Calculated properties

We ran HSE on orthorhombic LiAlS2 (lithium aluminum sulfide) (space group Pna21, No. 33) and found that its net moment is 0.00 μB/formula unit.
We ran GGA-PBE on tetragonal Ca2Co3P4 (calcium cobalt phosphide) (space group I4/mmm, No. 139) and found that its total spin moment is 0.00 μB/formula unit.
When cubic MgZrCu2 intermetallic (space group Fm-3m, No. 225) is calculated with r²SCAN, the net moment per formula unit is 0.00 μB.
We ran r²SCAN on hexagonal UCoSn intermetallic (space group P-62m, No. 189) and found that its net moment is 2.14 μB per formula unit.
We ran r2SCAN+U+rVV10 on monoclinic Ca5MnCl12 (calcium manganese chloride) (space group C2/m, No. 12) and found that its net magnetic moment is 5.00 μB/formula unit.
We ran r2SCAN+U on orthorhombic FeTi11O24 (iron titanium oxide) (space group Immm, No. 71) and found that its total spin moment is 0.00 μB/formula unit.
We ran r²SCAN on orthorhombic NaLa10Ni2Ru8Si8O (space group Amm2, No. 38) (remark: the magnetic order is undecided) and found that its total spin moment per formula unit is 1.15 μB.
When tetragonal CsScI4 (cesium scandium iodide) (space group I41/a, No. 88) is calculated with r2SCAN+rVV10, the net magnetic moment is 0.00 μB per formula unit.
We ran HSE on triclinic Ag10Si3S11 (space group P-1, No. 2) and found that its magnetic moment is 0.00 μB per formula unit.
We ran GGA-PBEsol on B2 NpSe (remark: another spin order may be lower) and found that its total magnetic moment is 4.61 μB per formula unit.
We ran r2SCAN+U on monoclinic CaMn4O8 (calcium manganese oxide) (space group P21/c, No. 14) and found that its net magnetic moment is 0.00 μB/formula unit.
We ran GGA-PBEsol on Ca2MgNi2O6 (space group Amm2) (remark: another spin order may be lower) and found that its magnetic moment is 1.68 μB/formula unit.
We ran HLE17 on Rh4MnNiSe12 (space group P-1) (remark: doubtful; another spin order may be lower) and found that its net moment per formula unit is 1.94 μB.
We ran r²SCAN on rhombohedral Mn2Ni3Ge (manganese nickel germanide) (space group R-3m, No. 166) and found that its magnetic moment per formula unit is 0.00 μB.
We ran r²SCAN on orthorhombic Sr2AuSi3 (strontium gold silicide) (space group Pmma, No. 51) and found that its magnetic moment is 0.00 μB/formula unit.
We ran r2SCAN+rVV10 on tetragonal Cs2WZn2As4 (cesium tungsten zinc arsenide) (space group P42/mcm, No. 132) and found that its net magnetic moment per formula unit is 0.00 μB.
When monoclinic P4S5 (space group P21/m, No. 11) is calculated with r²SCAN, the total spin moment is 0.00 μB/formula unit.
We ran r²SCAN on rhombohedral Li5Ge2 (lithium germanide) (space group R-3m, No. 166) and found that its total magnetic moment is 0.00 μB/formula unit.
When tetragonal BaMn2Pb2 intermetallic (space group I4/mmm, No. 139) is calculated with vdW-DF-cx, the total magnetic moment is 0.00 μB/formula unit.
When monoclinic Pt10NiPd intermetallic (space group Cm, No. 8) is calculated with HSE (remark: another spin order may be lower), the total spin moment is 5.85 μB/formula unit.
We ran r²SCAN on CoMn2NbO6 (space group P1) (remark: another spin order may be lower) and found that its net moment per formula unit is 2.00 μB.
When MgF2 (space group P42/nmc) is calculated with rev-vdW-DF2, the net moment per formula unit is 0.00 μB.
When rhombohedral SrGa2As2O7 (space group R32, No. 155) is calculated with HSE, the net magnetic moment per formula unit is 0.00 μB.
When monoclinic AgCu2Se2 (silver copper selenide) (space group P21/c, No. 14) is calculated with r2SCAN+rVV10, the magnetic moment is 0.00 μB/formula unit.
When rhombohedral TaCrC2 (tantalum chromium carbide) (space group R-3m, No. 166) is calculated with GGA-PBE (remark: another spin order may be lower), the total magnetic moment is 1.72 μB per formula unit.
We ran r²SCAN on monoclinic Ca2Ni3O6 (calcium nickel oxide) (space group C2/m, No. 12) (remark: the magnetic order is undecided) and found that its net magnetic moment per formula unit is 0.00 μB.
When orthorhombic Sr3Sn2O7 (strontium tin oxide) (space group Cmcm, No. 63) is calculated with r2SCANh, the total spin moment is 0.00 μB/formula unit.
We ran r²SCAN on monoclinic Li4ZnBeO4 (lithium zinc beryllium oxide) (space group C2, No. 5) and found that its total magnetic moment per formula unit is 0.00 μB.
We ran r2SCAN+rVV10 on tetragonal Ag2HgSiTe4 (space group I-42m, No. 121) and found that its net magnetic moment is 0.00 μB/formula unit.
We ran TM on VAg3 (space group Pm-3m) (remark: another spin order may be lower) and found that its net magnetic moment per formula unit is 3.51 μB.
We ran rev-vdW-DF2 on monoclinic SnReSe4 (tin rhenium selenide) (space group P2/m, No. 10) (remark: another spin order may be lower) and found that its magnetic moment is 0.78 μB per formula unit.
When tetragonal UNi2B2C (space group I4/mmm, No. 139) is calculated with r²SCAN, the magnetic moment is 0.00 μB per formula unit.